Within r2SCAN, AgPtTeO$_6$ (C2/c) is found to have a magnetic moment of 0.00 μB/formula unit. Within r2SCAN+rVV10, Lu$_2$Y$_2$C$_3$ (I$\bar{4}$) is found to have a total magnetic moment of 0.00 μB per formula unit.